Computed values

Within DFT (r2SCAN), Lu2Hf2O7 in Ama2 is found to have a total magnetic moment of 0.00 μB/formula unit. Ta₂SrO₆ in P3̄1m was studied in hybrid DFT (HSE06), where its total magnetic moment equals 0.00 μB/formula unit. Within DFT (r2SCAN), K5Na2Se in P-3m1 is found to have a total magnetic moment of 0.00 μB/formula unit. AgBr₂ in C2/c was studied in HSEsol, where its total magnetic moment equals 0.00 μB/formula unit.